First-principles data

DFT (r2SCAN) run on Co21Ge2B6 [Fm-3m], (111) surface, ending in 3 Co over 3 Co and 3 B finished: E_surf = 2.29 J/m^2
DFT (r2SCAN) run on BaNb₂O₃(PO₄)₂ [R3̄m, No. 166] finished: electron density-of-states effective mass = 1.5 m_e, effective density of states for electrons at T = 300 K = 4.4e+19 cm⁻³, energy difference between the first and second conduction bands = 0.14 eV, hole effective mass mp* = 2.2 m_e, hole DOS mass mdh = 7.2 m_e, effective density of states in the valence band at 300 K = 4.8e+20 cm⁻³